When NbHfC2 in P4/mmm (superlattice with a 1 + 1 repeat) is calculated with r2SCAN, the volume is 11.8 Å³/atom. When orthorhombic CdP2 is calculated with DD-RSH-CAM with spin-orbit coupling, the calculated difference between the lowest direct and fundamental band gaps (E_dir − E_g) in DD-RSH-CAM is 0.34 eV. We ran r2SCAN+rVV10 on a neutral S vacancy in Sn2Zr2S7 in R-3m and found that its change in total cell magnetization due to one vacancy is 0.00 μ_B. We ran r2SCAN on PdLiNaTe2 in Cmc2_1 and found that its net magnetic moment μ is 0.00 μB per atom. When a sheet of Zr2Sn2SSe7 (+1.2% uniaxial strain in its plane, at right angles to a shortest lattice vector) is calculated with PBEsol, the electron work function is 5.88 eV. We ran PBEsol on TiSi2C3 in P3m1 ((0001) biaxial strain, ε_∥ = +1.5%, ε_⊥ = 0) and found that its strain-induced change in total energy is 7.103 meV/atom and its mean in-plane stress σ_∥ (positive = tensile) is 7.065 GPa. We ran r2SCAN+rVV10 on wurtzite MgSe and found that its static dielectric constant used in the polaron calculation is 6.7. We ran r2SCAN+rVV10 on ZnRb2I4 in P2_1/m and found that its crystal density is 4.19 g cm⁻³, its energy relative to competing phases is -32 meV/atom and its energy of cohesion is 2.61 eV atom⁻¹. When BaSn2Ge2Te5 in C2/m (temperature: 300) is calculated with PET-OMAD, anharmonic (SCPH), at 300 K (on a structure that the potential relaxed and DFT didn't), the mean atomic volume at 300 K by SCPH with a machine-learned force field (MLFF) is 32.22 Å³/atom. When GaAlN2 in R-3m is calculated with PET-OMAD-S (machine-learned potential), the B_0 is 253 GPa. When a 2D form of InCuTe2 in P-4m2 (5-layer-thick film) is calculated with PBE+D3(BJ), the cleavage energy is 0.50 J m⁻². We ran PET-OMAD-S (machine-learned potential) on Cs4ClF3 in Pm-3m (remark: doubtful: the cell and its end members may not have kept one structure) and found that its E_mix (ref. CsF and CsCl, both Fm-3m) is 84.29 meV/atom. When ZnAl in P4/nmm is calculated with phonons alone in r2SCAN, at 300 K, the electron MFP at 300 K from r²SCAN is 18.9 nm. We ran PBE on PtNa3 in P6_3/mcm and found that its formation energy is -0.02 eV atom⁻¹. When EuH3 in Fm-3m is calculated with r2SCAN, the largest atom-resolved magnetic moment is 6.26 μ_B, the μ_0M is 0.00 T, the magnitude of the spin polarisation of the Fermi-level density of states is 0.0 % and the E(lowest non-FM order) − E(FM) is -5 meV per magnetic atom. We ran r2SCAN on NbCsCl3 in P6_3/mmc and found that its crystal density is 3.88 g cm⁻³, its energy relative to competing phases is 81 meV/atom and its energy of cohesion is 3.95 eV atom⁻¹.